Simulation summary

Calculations on Cu$_{2}$ZnGeTe$_{4}$ [I-4] with BLYP yield an E$_{form}$ of -0.3 eV atom⁻¹.
With r2SCAN+rVV10, we obtain for BiCu$_{2}$Te$_{2}$ [P6$_{3}$/mmc] a small-sphere absorption in water over the 400–700 nm range of 13 μm²/μm³ and a small-sphere absorption in water over the 700–1350 nm range of 3.1 μm²/μm³.